Simulation summary

## Ba2CuSi2O7 [P-421m]
r²SCAN results
rms vibrational amplitude of oxygen in the c direction at 298 K: 0.096 Å
rms vibrational amplitude of oxygen in a direction perpendicular to c at 298 K: 0.104 Å

## BiSc6O12 [R-3]
r²SCAN results
calculated energy band gap: 0.0 eV

## 1L-MoTeSe/1L-CdPSe3
r2SCAN+rVV10 results
interlayer binding energy: 15.42 meV/Å^2
interlayer distance d: 3.511 Å
interface dipole: 0.083 eV

## Ba5Nb5O17 [Immm]
r²SCAN results
compression modulus: 104 GPa

## platinum diselenide (PtSe2) [P21/c]
RPA@r2SCAN results
enthalpy of formation: -0.3 eV/atom

## Ca2Rh5B2Sb [P4/mbm]
r²SCAN results
elastic constant C11: 239 GPa
elastic constant C12: 111 GPa
elastic constant C13: 133 GPa
elastic constant C33: 193 GPa
elastic constant C44: 70.7 GPa
elastic constant C66: 75.2 GPa

## AgBi2O4 [P4/ncc]
r²SCAN results
remark: without LO-TO splitting
maximum zone-center phonon frequency (no LO-TO splitting): 563 cm^-1

## Hf3C2P [P-3m1]
HSE06 results
remark: without LO-TO splitting
maximum zone-center phonon frequency (no LO-TO splitting): 629 cm^-1

## ZrCuZn [Immm]
r²SCAN results
average Zr Bader charge: 1.23 e
average Cu Bader charge: -0.72 e
average Zn Bader charge: -0.51 e

## SrLaCoFeO6 [Cm]
r2SCAN+U results
lanthanum 5d occupation number per atom: 1.1
occupied La 5d band center relative to the valence band maximum: -3.18 eV
lanthanum 4f occupation number per atom: 0.2
occupied La 4f band center relative to the valence band maximum: -2.27 eV
cobalt 3d occupation number per atom: 6.9
occupied Co 3d band center relative to the valence band maximum: -4.01 eV

## amorphous 85Al2O3·15Nb2O5
r2SCAN+rVV10 results
remark: a learned potential made the glass
gravimetric density: 3.622 g cm⁻³
modulus of elasticity: 159.435 GPa
mean cation coordination number: 4.886
average bond length: 1.852 Å
formation energy relative to the pure elements: -3.151 eV/atom

## Mg3ZnTe4 [P-43m], point defect Te_i, in the growth that favours it most
r2SCAN+rVV10 with HSE06 band edges results
ΔH_f (E_F = E_VBM + E_g/2): 1.67 eV

## ZnCdSi2As4 [I-4]
PBEsol results
compression modulus: 71 GPa

## Y3AlSi3 [Cmcm]
HSE06 results
calculated energy band gap: 0.0 eV

## ZnCd2Al2Te6 [P1]
PBEsol results
lowest optical phonon frequency at Γ (imaginary shown as negative): 34.91 cm^-1
average high-frequency dielectric constant: 8.247
orientationally averaged refractive index in the long-wavelength limit: 2.872

## GdFeO3-type bismuth manganite
HSE06 results
max. abs. magnetic moment per Mn atom (within atomic spheres): 3.38 Bohr magnetons
experiment: BiMnO3 (monoclinic perovskite, C2): ordered moment 3.2 μB (for Mn, 20 K, neutron powder diffraction)

## NaTa3O8 [Ibam], Gd on Na's site
r2SCAN with HSE06 band edges results
remark: further charges may be stable; 4f levels left out
ε(+1/+2) − E_v: 4.19 eV
E_c − ε(+1/+2): 0.04 eV
ε(0/+1) − E_v: 4.22 eV
donor ionization energy (0/+1): 0.01 eV

## NbW2B(151) [Cmcm]
r²SCAN results
surface energy γ: 3.6 J/m²

## La2IrPd [Amm2]
r²SCAN results
V/N: 25 Å^3/atom

## Sr2NbMoO6 [P21/c]
r2SCAN+U results
elastic constant C44: 77.0 GPa
elastic constant C55: 74.0 GPa
elastic constant C66: 102 GPa
elastic constant C15: 2.0 GPa
elastic constant C25: 3.9 GPa
elastic constant C35: -6.6 GPa

## Ta2WRu [Fm-3m]
LDA+SOC results
remark: doubtful
density of states within about 0.2 eV of the Fermi energy: 0.479 states/eV per atom
mean Fermi velocity ⟨v_F⟩: 2.940 10⁵ m/s

## LaNi [Cmcm]
r²SCAN results
unscreened intraband plasma energy: 4.53 eV
lowest principal unscreened plasma frequency: 3.41 eV
lowest plasmon energy ħω_pl: 10.49 eV
negative of the ratio of the real to the imaginary part of the permittivity at 633 nm: 0.10
total solar absorptance of an opaque surface: 40 %
luminous transmittance of a 10 nm thick film: 21 %

## SnTaS4 [C2/m]
r2SCAN+rVV10 results
ρλ product along the least favorable axis: 133 ×10⁻¹⁶ Ω m²

## Y3Ru2Al9 [Immm]
r²SCAN results
Drude plasma frequency: 2.45 eV
r.m.s. Fermi speed: 2.95 ×10⁵ m/s
figure of merit ρ_0λ: 27.3 ×10⁻¹⁶ Ω m²
minimum plasma energy ħω_p: 2.21 eV
largest principal value of ω_p: 2.76 eV
resistivity–mean free path product along the best axis: 25.5 ×10⁻¹⁶ Ω m²